Simulation summary

Q: What does r2SCAN+SOC give for AlC₂MgTi₄ (P-6m2, #187)?
A: The cell volume V is 117.1 Å³, the number of formula units Z is 1 and the volume per atom is 14.64 Å³.

Q: What does r2SCAN+rVV10 give for CrP₂Se₈V (C2, #5)?
A: The volume of the conventional unit cell is 569.8 Å³ and the number of atoms in the cell is 24.

Q: What does DFT (r2SCAN) give for dihafnium selenide (P6₃/mmc, #194)?
A: The cell volume (Z = 2) is 125.3 Å³ and the volume per atom is 20.88 Å³.

Q: What does MACE-MPA-0 (machine-learned potential) give for CSiO4 (F-43m)?
A: The volume of the unit cell (24 atoms) is 323.2 Å³.

Task: estimate the DFT (PBEsol) result for AsCu₃Se₄ (I-42m, #121).
Answer: volume of the conventional unit cell 335.7 Å³ and number of formula units Z 2

Task: estimate the SCAN result for C-type yttrium oxide.
Answer: unit cell volume 1190 Å³, number of formula units Z 16 and volume per atom 14.87 Å³

Task: estimate the PET-MAD-S 1.6 (machine-learned potential) result for ordered Cs₀.₅Rb₀.₅Mg₂Hg₂As₃ (Fmmm, #69).
Answer: cell volume V 1724 Å³ and number of atoms in the cell 64

Task: estimate the SevenNet-l3i5 (machine-learned potential) result for SbTa₅ (Cmmm, #65) (remark: doubtful: it relaxed to a cell whose proportions differ from the given one's by over 8%).
Answer: volume of the unit cell 224.3 Å³, number of atoms in the cell 12 and volume per atom 18.69 Å³

Task: estimate the DFT (PBE) result for C15 TaV2 (Fd-3m).
Answer: cell volume 362.3 Å³ and number of formula units Z 8

Task: estimate the MACE-MPA-0 (machine-learned potential) result for Na₂NiO₃ (C2/m, #12).
Answer: unit cell volume (Z = 4) 256.1 Å³

Task: estimate the DFT (PBEsol) result for CdHg3Zn6S10 (Pm).
Answer: cell volume V (20 atoms) 430.8 Å³

Task: estimate the DFT (r2SCAN) result for lithium thiogallate (Fdd2, #43).
Answer: conventional cell volume (Z = 8) 638.2 Å³